Computed values

Li2B3C3 (P63/mcm, #193)
functional: PBEsol
net magnetic moment μ: 0.00 μB per atom

Ir3CoRe3W (P-6m2, #187)
functional: r2SCAN
net magnetic moment μ: 0.00 μB per atom

CdNiC2O6 (R-3), +2% biaxial strain in the (0001) plane
functional: r2SCAN
net magnetic moment μ: 0.20 μB per atom

W2HfN4 (Pbcm, #57)
functional: r2SCAN
net magnetic moment μ: 0.00 μB per atom

CuNi9Zr2 (P4/mmm, #123)
functional: r2SCAN
net magnetic moment μ: 0.14 μB per atom

Ni6PdPt2(100) (P42/mnm, #136), 11.5-Å-thick slab
functional: PBEsol
net magnetic moment μ: 0.60 μB per atom

Ga3TiZr4 (Pmm2, #25)
functional: r2SCAN
net magnetic moment μ: 0.00 μB per atom

triclinic CeP5O14
functional: r2SCAN+U
net magnetic moment μ: 0.05 μB per atom